First-principles data

strontium platinum ruthenium oxide Sr2PtRuO6 (space group #12) by r2SCAN → one-dimensional rms displacement of Sr atoms at 0 K 0.041 angstrom, one-dimensional rms displacement of Pt atoms at 0 K 0.027 angstrom, one-dimensional rms displacement of Ru atoms at 0 K 0.031 angstrom, one-dimensional rms displacement of O atoms at 0 K 0.057 angstrom
Mn5Si3-type Zr5Si3 (space group #193) by r2SCAN → one-dimensional rms displacement of Zr atoms at 0 K 0.035 angstrom, one-dimensional rms displacement of Si atoms at 0 K 0.048 angstrom
MoO5P (space group #85) by r2SCAN+U+rVV10 → one-dimensional rms displacement of Mo atoms at 0 K 0.032 angstrom, one-dimensional rms displacement of P atoms at 0 K 0.038 angstrom, one-dimensional rms displacement of O atoms at 0 K 0.057 angstrom
Ba2MgH6 (space group P-3m1) by r2SCAN → one-dimensional rms displacement of Ba atoms at 0 K 0.039 angstrom, one-dimensional rms displacement of Mg atoms at 0 K 0.058 angstrom, one-dimensional rms displacement of H atoms at 0 K 0.149 angstrom
strontium iridium oxide Sr4IrO6 (space group #167) by r2SCAN → one-dimensional rms displacement of Sr atoms at 0 K 0.039 angstrom, one-dimensional rms displacement of Ir atoms at 0 K 0.026 angstrom, one-dimensional rms displacement of O atoms at 0 K 0.058 angstrom
In2CoGeO6 (space group #146) by r2SCAN+U → one-dimensional rms displacement of Co atoms at 0 K 0.040 angstrom, one-dimensional rms displacement of In atoms at 0 K 0.033 angstrom, one-dimensional rms displacement of Ge atoms at 0 K 0.033 angstrom, one-dimensional rms displacement of O atoms at 0 K 0.052 angstrom
Pr2Te4O11 (space group C2/c) by r2SCAN → one-dimensional rms displacement of Pr atoms at 0 K 0.033 angstrom, one-dimensional rms displacement of Te atoms at 0 K 0.035 angstrom, one-dimensional rms displacement of O atoms at 0 K 0.062 angstrom
strontium gold germanide SrAu2Ge2 (space group #139) by r2SCAN → one-dimensional rms displacement of Sr atoms at 0 K 0.044 angstrom, one-dimensional rms displacement of Au atoms at 0 K 0.043 angstrom, one-dimensional rms displacement of Ge atoms at 0 K 0.046 angstrom